DFT results

| Formula | Symmetry | Theory | Cell volume V [Å³] | Number of atoms in the cell |
|---|---|---|---|---|
| cubic Rb<sub>3</sub>Tm<sub>2</sub>Cu<sub>4</sub>Br<sub>13</sub> | Pn-3 | r2SCAN+rVV10 | 1291 | 44 |